Calculated properties

Crystal & Space group & Case & Theory & Remark & Result & experiment \\
\hline
SrCaSi(110) surface & #216 & 12.9 Å thick film & PBEsol+D3(BJ) & - & valence band maximum below the vacuum level 3.14 eV & - \\
La$_3$SnN$_2$ & #139 & - & WC & doubtful: it includes the strain energy of another functional's geometry & formation energy from the elements -1.26 eV per atom & - \\
Ru$_4$CuGa$_5$ & #123 & - & r²SCAN & - & volume-specific absorption cross-section σ$_{abs}$/V of a small sphere in H₂O (400–700 nm) 16 μm²/μm³; volume-specific absorption cross-section σ$_{abs}$/V of a small sphere in H₂O (700–1350 nm) 9.1 μm²/μm³ & - \\
ErPt$_2$ deposited on diamond(100) & - & - & r²SCAN & - & γ$_{int}$ 4.13 J/m^2 & - \\
CsNaHgSe$_2$ & #67 & - & r2SCAN+rVV10 & - & conduction-band effective mass along b 0.27 m_e; electron effective mass along c 0.44 m_e; effective mass of electrons along the crystallographic a axis 0.59 m_e & - \\
C$_{12}$H$_{14}$BiBr$_5$N$_2$ & #4 & - & r2SCAN shifted to the HSE06 gap with spin–orbit coupling & - & calculated onset–gap separation (E$_{onset}$ − E$_{gap}$) 0.01 eV; direct optical absorption onset E$_{onset}$ at 10 μm⁻¹ 2.11 eV; ideal solar cell efficiency η (thickness L = 0.5 μm, direct absorption) 20.4 % & - \\
YMgAlSe$_4$ & #74 & - & r2SCAN+rVV10 & - & conduction-band effective mass along b 0.23 m_e; electron effective mass along c 0.29 m_e; effective mass of electrons along the crystallographic a axis 0.30 m_e & - \\
glassy Ge$_{27}$As$_{22}$Se$_{51}$ & - & - & r2SCAN+rVV10 & a learned potential made the glass; its conductivities tend to be high & Cahill-Pohl minimum thermal conductivity at 300 K 0.31 W/m·K; Cahill–Pohl κ$_{min}$ in the high-temperature limit 0.32 W/m·K; P-wave velocity V$_P$ 2.54 km s⁻¹; transverse elastic wave velocity 1.39 km s⁻¹ & - \\
SrNi$_2$F$_6$ & #162 & - & r2SCAN+U & - & Sr RMS displacement per axis at 0 K 0.042 Å; Ni RMS displacement per axis at 0 K 0.042 Å; F RMS displacement per axis at 0 K 0.065 Å & - \\
CaIrPtSi$_2$ & #119 & - & r²SCAN & - & electronic density of states at the Fermi level N(E$_F$) 0.33 per eV per atom & - \\
InGaZnO$_4$ & #10 & Zn vacancy defect next to Li incorporated on the Zn sublattice (VZn–LiZn), ordered arrangement of the alloy atoms & HSE & the host may rearrange around Li_Zn–v_Zn(0) & metastable (0/−) level relative to the valence band maximum 1.91 eV; metastable (0/−) level's depth below the conduction band minimum 1.07 eV & - \\
CoRu$_{15}$Si$_{16}$ & #225 & - & r²SCAN & - & incompressibility 276 GPa & - \\
La$_4$YC$_{10}$ & #69 & - & r²SCAN & - & C–C nearest-neighbor distance 1.29 Å; Y–C nearest-neighbor distance 2.60 Å; La–C nearest-neighbor distance 2.61 Å & - \\
AuNiIn & #216 & - & BEEF-vdW & - & lowest zone-center optical phonon frequency (negative if imaginary) 96.88 cm⁻¹ & - \\
BaYCo$_2$O$_5$ & #123 & neutral Ba vacancy defect (VBa), 36-atom host supercell & BEEF-vdW & - & average DOS within approximately ±0.4 eV of the Fermi level 0.789 states/eV per atom; spin polarisation in the vicinity of the Fermi level -43.29 %; total spin moment m$_s$ of the cell 18.42 Bohr magnetons; highest spin magnetic moment among all atomic sites 1.912 Bohr magnetons & - \\
Cu$_3$AsSe$_4$ & #215 & - & r²SCAN & - & incompressibility 69 GPa & - \\
crystalline TaZrN2 on amorphous HfO2 with 7 O/nm² between them & - & - & r2SCAN with HSE06 band edges & a learned potential made the glass; doubtful & E$_F$ − E$_v$ at the interface 3.447 eV & - \\
K3Zn2HF6 & I4/mmm & - & r²SCAN & - & main component V$_{zz}$ of the EFG tensor at Zn -4.90 ×10²¹ V/m²; EFG asymmetry (Zn) 0.00; abs(C$_Q$) for Zn 14.4 MHz; highest nuclear quadrupole resonance frequency of zinc 4.33 MHz; main component V$_{zz}$ of the EFG tensor at H 0.99 ×10²¹ V/m²; EFG asymmetry (H) 0.00 & - \\
La2Pt3Hg3 & Amm2 & - & MS2 & - & calculated band gap 0.00 eV & - \\
P-3m1 MgCl2(0001) on 6H SiC(0001)B & - & - & r2SCAN+rVV10 & - & ideal work of separation 0.232 J/m^2; shortest film–substrate distance 2.76 Å; interface dipole -1.01 eV & - \\
wulfenite (PbMoO$_4$) & - & - & LAK & - & calculated band gap 3.28 eV & - \\
ZrTi₂AgN & #123 & - & r²SCAN & - & wavelength of the dip in reflectivity 550 nm; minimum reflectance of the dip 49 % & - \\
2H-SnS2 & P-3m1 & - & r2SCAN+D3 & - & calculated smallest valence-to-conduction band separation at the same k-point 2.23 eV & smallest direct gap = 2.88 eV (CdI2 type (C6), direct transition, optical absorption) \\
K3(HF)2(HSO4)(SO4) & C2 & - & r²SCAN & - & Bader volume averaged over K sites 19.7 Å3; Bader volume averaged over H sites 1.1 Å3; Bader volume averaged over S sites 3.6 Å3; Bader volume averaged over O sites 17.1 Å3; Bader volume averaged over F sites 17.5 Å3 & - \\
LiTlS & #129 & F incorporated on the S sublattice (FS) & HSE & - & (+/0) level relative to the valence band maximum 1.51 eV; (+/0) level's depth below the conduction band minimum 0.00 eV & - \\
Li4Ir2GaSi & P-4m2 & - & r²SCAN & - & electronic density of states at the Fermi level N(E$_F$) 0.28 per eV per atom & - \\
MnF3 & C2/c & at 300 K & r2SCAN+U & - & κ$_L$,a 4.6 W/m·K; κ$_{ph}$ ∥ b 3.3 W/m·K; c-axis phonon thermal conductivity k$_{ph}$ 5.1 W/m·K & - \\
TiPt$_5$Si & #123 & - & r²SCAN & - & incompressibility 246 GPa & - \\
Ge$_3$SCl$_4$ & #9 & - & r2SCAN+rVV10 & - & Ge–Cl nearest-neighbor distance 2.29 Å; Ge–S nearest-neighbor distance 2.40 Å & - \\
Nb3Te & Pm-3n & - & r²SCAN & - & incompressibility 177 GPa & - \\
Ba$_2$Ni$_2$Ge & #166 & - & r2SCAN+rVV10 & - & mean atomic volume 27.3 Å^3/atom & - \\
La$_6$ZnSb$_2$ & #189 & neutral La vacancy defect (VLa), 3g site at (0.76, 0, 0.5), under La-rich conditions & r2SCAN+rVV10 & - & energy of formation 1.74 eV & - \\